First-principles data

With LDA, we obtain for ZrCrN2 (R-3m) a unit cell volume (hexagonal axes) of 117.8 Å³ and a number of atoms in the cell of 12.
With GAM, we obtain for rhombohedral strontium hexafluorozirconate (R-3) a unit cell volume (hexagonal axes) of 531.6 Å³ and a number of formula units Z of 3.
Calculations on NbOS (Cmmm) with LDA yield a unit cell volume of 179.3 Å³ and a number of atoms in the cell of 12.
Calculations on orthorhombic HgCd2SeTe2 (Cmc21) with PBEsol yield a unit cell volume (24 atoms) of 773.3 Å³ and a volume per atom of 32.22 Å³.